Simulation summary

crystal  space group  functional  N(E) within ~0.4 eV of EF [states/eV per atom]
CoPtNiAl3  P4/mmm  MS1  0.410